PET-OMAD-S (machine-learned potential) run on TiRh₂Ge in No. 139 finished: unit-cell volume = 110.7 Å³, number of formula units Z = 2
r2SCAN run on SrYAgSe₃ in No. 11 finished: unit-cell volume = 317.7 Å³, number of formula units Z = 2
PET-OMat-S (machine-learned potential) run on Sc₃V₃N₈ in No. 174 finished: unit-cell volume (Z = 1) = 206.5 Å³, volume per atom = 14.75 Å³
r2SCAN run on TiMnFe₄ in No. 216 finished: unit-cell volume (24 atoms) = 308.9 Å³
MACE-MPA-0 (machine-learned potential) run on La₂Pb₂S₃OCl₂ in No. 6 finished: unit-cell volume = 323.3 Å³, number of atoms in the cell = 10
PET-OMat-S (machine-learned potential) run on chalcopyrite lithium indium telluride in No. 122 finished: unit-cell volume (16 atoms) = 546.2 Å³
r2SCAN+SOC run on GePb₁₀C in No. 156 finished: unit-cell volume (Z = 1) = 435.4 Å³, volume per atom = 36.28 Å³
LDA run on La2AlRuS6 in P4/mmm finished: unit-cell volume = 192.4 Å³, number of formula units Z = 1, volume per atom = 19.24 Å³
PET-OMat-S (machine-learned potential) run on InAlNSb in No. 160 (remark: doubtful: it relaxed to a cell whose proportions differ from the given one's by over 8%) finished: unit-cell volume (hexagonal axes, 24 atoms) = 485.1 Å³, volume per atom = 20.21 Å³
HSE06 run on Pd₃NiZn₂ in No. 123 finished: unit-cell volume = 83.71 Å³, number of atoms in the cell = 6, volume per atom = 13.95 Å³
SCAN run on Pb₇SiC₄ in No. 156 finished: unit-cell volume (12 atoms) = 293.6 Å³, volume per atom = 24.46 Å³
BLYP run on rock-salt scandium nitride in No. 225 finished: unit-cell volume = 94.48 Å³, number of atoms in the cell = 8
r2SCAN run on MoRu₂H₃ in No. 156 finished: unit-cell volume = 97.32 Å³, number of formula units Z = 2
PBE run on Ru₃Rh₂NiAl₆ in No. 71 finished: unit-cell volume (24 atoms) = 318.1 Å³, volume per atom = 13.26 Å³
PBE+SOC run on Cu₃In in No. 221 finished: unit-cell volume = 57.75 Å³, number of formula units Z = 1, volume per atom = 14.44 Å³
BLYP+D3 run on KBa₂BiO in No. 123 finished: unit-cell volume = 163.1 Å³, number of atoms in the cell = 5
PET-OMat-S (machine-learned potential) run on HfZr4Zn5 in P4/mmm finished: unit-cell volume = 185.0 Å³, number of atoms in the cell = 10
MS0 run on Y₂CuIn in No. 225 finished: unit-cell volume = 384.4 Å³, number of formula units Z = 4, volume per atom = 24.02 Å³
PBEsol run on NaLiSc₂Te₄ in No. 82 finished: unit-cell volume (16 atoms) = 563.8 Å³, volume per atom = 35.24 Å³
HSE06 run on Ca₂Cu₂SiGe in No. 187 (remark: doubtful: it relaxed to a cell whose proportions differ from the given one's by over 8%) finished: unit-cell volume = 125.5 Å³, number of atoms in the cell = 6, volume per atom = 20.92 Å³
PBEsol run on Mg₄NbO₅ in No. 87 finished: unit-cell volume = 196.6 Å³, number of formula units Z = 2, volume per atom = 9.831 Å³
r2SCAN run on Si₃C₃H₄ in No. 20 finished: unit-cell volume = 1218 Å³, number of formula units Z = 12
r2SCAN run on Fe₃GaGeTe₃ in No. 164 finished: unit-cell volume (Z = 2) = 369.8 Å³
PET-MAD-S 1.6 (machine-learned potential) run on Cd₃BeS₃Se in No. 156 finished: unit-cell volume (Z = 1) = 186.7 Å³
PBE+D3(BJ) run on HfSnS₂Se₂ in No. 6 finished: unit-cell volume (6 atoms) = 143.6 Å³, volume per atom = 23.93 Å³
PBEsol run on Pt₅Pd₃Si₈ in No. 6 finished: unit-cell volume = 236.3 Å³, number of formula units Z = 1, volume per atom = 14.77 Å³
PBEsol run on V5IrSi2 in P-4m2 finished: unit-cell volume (8 atoms) = 100.8 Å³
PET-OMat-S (machine-learned potential) run on Ti₂GeC in No. 160 finished: unit-cell volume (hexagonal axes) = 162.0 Å³, number of atoms in the cell = 12
optB86b-vdW run on Tl₂BiP₂S₇ in No. 15 finished: unit-cell volume = 2441 Å³, number of formula units Z = 8
PW91 run on WN in F-43m finished: unit-cell volume (Z = 4) = 101.5 Å³, volume per atom = 12.69 Å³
SevenNet-0 (machine-learned potential) run on Nb2Ga3 in Cmcm finished: unit-cell volume = 334.8 Å³, number of formula units Z = 4, volume per atom = 16.74 Å³
r2SCAN+rVV10 run on TlMoSe₂ in No. 194 finished: unit-cell volume (8 atoms) = 178.8 Å³